DFT results

At the DFT-r2SCAN level, CuGaBr4 [P-42c] shows a cell volume of 355.0 Å³ and a number of atoms in the cell of 12.